First-principles data

YLiSi (space group P-62m) by PBEsol -> unit cell volume 175.4 Å³, number of formula units Z 3
cubic Fe3Al2Si3O12 (space group Ia-3d, #230) by HSE06+D3 (remark: D3 may have made this false) -> volume of the unit cell (Z = 8) 1494 Å³
monoclinic TaVS4 (space group C2/m, #12) by rVV10 -> volume of the conventional unit cell 455.5 Å³, number of atoms in the cell 24
Pd3S (space group Cmcm) by r²SCAN+rVV10 -> volume of the conventional unit cell 248.0 Å³, number of atoms in the cell 16, volume per atom 15.50 Å³
D022 vanadium trialuminide (space group I4/mmm, #139) by MACE-MPA-0 (machine-learned potential) -> cell volume 113.8 Å³, number of formula units Z 2, volume per atom 14.23 Å³
rhombohedral zirconium nitride chloride (space group R-3m, #166) by r²SCAN+rVV10 -> volume of the conventional unit cell (hexagonal axes, 18 atoms) 311.4 Å³
Pt3Ni3Mg2 (space group Pmmm) by HSE06 -> volume of the unit cell (Z = 1) 113.5 Å³
VRh6Pd (space group P4/mmm) by r2SCAN -> volume of the unit cell 109.8 Å³, number of formula units Z 1
γ-germanium nitride (space group Fd-3m, #227) by PBEsol -> unit-cell volume (56 atoms) 557.7 Å³
tetragonal TiNbIn (space group I4mm, #107) by r²SCAN+rVV10 -> cell volume V (6 atoms) 112.1 Å³
K21Sm5Th3Sb16 (space group R3) by r²SCAN+rVV10 -> unit-cell volume (hexagonal axes) 5747 Å³, number of formula units Z 3, volume per atom 42.57 Å³
tetragonal Sr2Bi (space group I4/mmm, #139) by PET-OMAD-S (machine-learned potential) -> unit cell volume (12 atoms) 454.1 Å³